DFT results

Formula  Space group  Theory  Result
NaTl3Mn2Br9  P-3m1  r2SCAN+U+rVV10  Tl 6s electron count per atom (filled states) 2.0; DOS-weighted average of E − EF over occupied Tl 6s states -4.03 eV; Tl 6p electron count per atom (filled states) 0.7; Mn 3d electron count per atom (filled states) 5.2; DOS-weighted average of E − EF over occupied Mn 3d states -3.94 eV; Br 4p electron count per atom (filled states) 5.5
HfZr5N4  C2/m  r²SCAN  Hf 5d electron count per atom (filled states) 2.3; DOS-weighted average of E − EF over occupied Hf 5d states -4.36 eV; Zr 4d electron count per atom (filled states) 2.7; DOS-weighted average of E − EF over occupied Zr 4d states -2.50 eV; N 2p electron count per atom (filled states) 4.1; DOS-weighted average of E − EF over occupied N 2p states -5.18 eV
Ra2UTiO6  I4/mmm  r2SCAN+U  O 2p electron count per atom (filled states) 5.0; oxygen 2p band centre (filled states only, valence band top at zero) -4.02 eV
Mo1 Pt2 Zn1  P4/mmm, no. 123  r²SCAN  Mo 4d electron count per atom (filled states) 5.2; DOS-weighted average of E − EF over occupied Mo 4d states -3.18 eV; Pt 5d electron count per atom (filled states) 9.0; DOS-weighted average of E − EF over occupied Pt 5d states -4.21 eV; Zn 3d electron count per atom (filled states) 10; DOS-weighted average of E − EF over occupied Zn 3d states -7.76 eV
As1 Ge1 S2 Th4  P2/m, no. 10  r2SCAN+rVV10  S 3p electron count per atom (filled states) 4.3; DOS-weighted average of E − EF over occupied S 3p states -5.26 eV
Cs1 Ga1 I3 Li1  P2₁/m, no. 11  r2SCAN+rVV10  Cs 5p electron count per atom (filled states) 6.0; cesium 5p band centre (filled states only, valence band top at zero) -8.14 eV; Ga 4s electron count per atom (filled states) 2.0; gallium 4s band centre (filled states only, valence band top at zero) -3.22 eV; Ga 4p electron count per atom (filled states) 1.1; I 5p electron count per atom (filled states) 5.5
Au2 La6 O1 Ru1  P2₁/c, no. 14  r²SCAN  La 5d electron count per atom (filled states) 2.1; DOS-weighted average of E − EF over occupied La 5d states -1.84 eV; La 4f electron count per atom (filled states) 0.2; DOS-weighted average of E − EF over occupied La 4f states -1.98 eV; Ru 4d electron count per atom (filled states) 7.4; DOS-weighted average of E − EF over occupied Ru 4d states -2.20 eV
Sc2AgAu4Al  R-3m  r²SCAN  Sc 3d electron count per atom (filled states) 1.9; DOS-weighted average of E − EF over occupied Sc 3d states -2.70 eV; Ag 4d electron count per atom (filled states) 9.8; DOS-weighted average of E − EF over occupied Ag 4d states -4.79 eV; Au 5d electron count per atom (filled states) 9.6; DOS-weighted average of E − EF over occupied Au 5d states -5.16 eV
KMnGa₂(PO₄)₃·2H₂O  C2/c, no. 15  r2SCAN+U  K 3p electron count per atom (filled states) 6.0; potassium 3p band centre (filled states only, valence band top at zero) -12.49 eV; Mn 3d electron count per atom (filled states) 5.2; manganese 3d band centre (filled states only, valence band top at zero) -1.80 eV; Ga 4s electron count per atom (filled states) 0.5; gallium 4s band centre (filled states only, valence band top at zero) -8.71 eV
Au8 In2 Mg1  C2/m, no. 12  r²SCAN  Au 5d electron count per atom (filled states) 9.7; DOS-weighted average of E − EF over occupied Au 5d states -4.77 eV; In 5s electron count per atom (filled states) 1.3; DOS-weighted average of E − EF over occupied In 5s states -6.06 eV; In 5p electron count per atom (filled states) 2.4; DOS-weighted average of E − EF over occupied In 5p states -4.23 eV
Bi2 Co1 Sc5  Pbam, no. 55  r²SCAN  Bi 6p electron count per atom (filled states) 4.0; DOS-weighted average of E − EF over occupied Bi 6p states -3.27 eV
In3 Te1  P4/mmm, no. 123  r2SCAN+rVV10  In 5s electron count per atom (filled states) 1.5; DOS-weighted average of E − EF over occupied In 5s states -4.33 eV; In 5p electron count per atom (filled states) 1.5; Te 5s electron count per atom (filled states) 1.8; DOS-weighted average of E − EF over occupied Te 5s states -11.19 eV; Te 5p electron count per atom (filled states) 4.2
B1 Pd2 Rh4 Sc2  I4/mmm, no. 139  r²SCAN  Sc 3d electron count per atom (filled states) 1.7; DOS-weighted average of E − EF over occupied Sc 3d states -2.32 eV; Rh 4d electron count per atom (filled states) 8.3; DOS-weighted average of E − EF over occupied Rh 4d states -2.40 eV; Pd 4d electron count per atom (filled states) 9.2; DOS-weighted average of E − EF over occupied Pd 4d states -3.46 eV
C1 Nb3 Pd1  Cmcm, no. 63  r²SCAN  Nb 4d electron count per atom (filled states) 4.1; DOS-weighted average of E − EF over occupied Nb 4d states -2.65 eV; Pd 4d electron count per atom (filled states) 9.1; DOS-weighted average of E − EF over occupied Pd 4d states -3.91 eV; C 2p electron count per atom (filled states) 3.2; DOS-weighted average of E − EF over occupied C 2p states -4.39 eV
La2 N1 P1 Ru1  P4/nmm, no. 129  r²SCAN  P 3p electron count per atom (filled states) 3.4; DOS-weighted average of E − EF over occupied P 3p states -4.47 eV; N 2p electron count per atom (filled states) 4.0; DOS-weighted average of E − EF over occupied N 2p states -2.76 eV
NdMn6Ge6  P6/mmm  r²SCAN  Nd 5d electron count per atom (filled states) 2.7; DOS-weighted average of E − EF over occupied Nd 5d states -3.11 eV; Mn 3d electron count per atom (filled states) 5.9; DOS-weighted average of E − EF over occupied Mn 3d states -2.08 eV; Ge 4s electron count per atom (filled states) 1.4; DOS-weighted average of E − EF over occupied Ge 4s states -8.87 eV
Au2 Ba8 P1 Pd1  P2/m, no. 10  r²SCAN  Ba 5p electron count per atom (filled states) 6.0; DOS-weighted average of E − EF over occupied Ba 5p states -14.47 eV; Pd 4d electron count per atom (filled states) 9.7; DOS-weighted average of E − EF over occupied Pd 4d states -2.93 eV; Au 5d electron count per atom (filled states) 9.9; DOS-weighted average of E − EF over occupied Au 5d states -4.79 eV
In2 La1 Sr1  Pmmm, no. 47  r²SCAN  In 5p electron count per atom (filled states) 2.3; DOS-weighted average of E − EF over occupied In 5p states -1.31 eV
Co8 Hf2 Ta1 Zr1  R3m, no. 160  r²SCAN  Co 3d electron count per atom (filled states) 7.8; DOS-weighted average of E − EF over occupied Co 3d states -2.61 eV
Ag2 Hg2 S6 U1  C2/m, no. 12  r2SCAN+rVV10  Ag 4d electron count per atom (filled states) 9.8; silver 4d band centre (filled states only, valence band top at zero) -3.78 eV; Hg 5d electron count per atom (filled states) 9.9; mercury 5d band centre (filled states only, valence band top at zero) -7.26 eV; U 6d electron count per atom (filled states) 2.8; U 5f electron count per atom (filled states) 2.8
Cs2Li2SiSe4  P-1  r2SCAN+rVV10  Cs 5p electron count per atom (filled states) 6.0; cesium 5p band centre (filled states only, valence band top at zero) -7.93 eV; Si 3p electron count per atom (filled states) 2.3; Se 4p electron count per atom (filled states) 5.0; selenium 4p band centre (filled states only, valence band top at zero) -1.52 eV
Ca1 O6 Sn1 Tl2  R3, no. 146  r²SCAN  Tl 6s electron count per atom (filled states) 0.8; thallium 6s band centre (filled states only, valence band top at zero) -4.96 eV; Tl 6p electron count per atom (filled states) 0.7; thallium 6p band centre (filled states only, valence band top at zero) -2.37 eV; Sn 5s electron count per atom (filled states) 0.6; tin 5s band centre (filled states only, valence band top at zero) -5.62 eV
Cu13Fe2Ge2S16  P-43m  r²SCAN  Ge 4p electron count per atom (filled states) 2.1; S 3p electron count per atom (filled states) 4.8; DOS-weighted average of E − EF over occupied S 3p states -3.93 eV
Ge1 La6 Zn1  I4/mmm, no. 139  r²SCAN  Ge 4s electron count per atom (filled states) 1.3; DOS-weighted average of E − EF over occupied Ge 4s states -8.18 eV; Ge 4p electron count per atom (filled states) 2.8; DOS-weighted average of E − EF over occupied Ge 4p states -2.15 eV